{"compound": "P10 Zn7", "space_group": "Fdd2", "system": "holes in the valence band", "method": "r2SCAN with spin–orbit coupling", "thermopower at 900 K for a doping level of 1e+18 cm⁻³ [uV/K]": 741, "thermopower at 900 K for a doping level of 1e+19 cm⁻³ [uV/K]": 543, "thermopower at 900 K for a doping level of 1e+20 cm⁻³ [uV/K]": 346, "thermopower at 900 K for a doping level of 1e+21 cm⁻³ [uV/K]": 162}
{"compound": "scheelite-type AgTcO4", "space_group": "I4_1/a", "system": "holes in the valence band", "method": "HSE06 with spin–orbit coupling", "thermopower at 900 K for a doping level of 1e+18 cm⁻³ [uV/K]": 854, "thermopower at 900 K for a doping level of 1e+19 cm⁻³ [uV/K]": 656, "thermopower at 900 K for a doping level of 1e+20 cm⁻³ [uV/K]": 457, "thermopower at 900 K for a doping level of 1e+21 cm⁻³ [uV/K]": 258}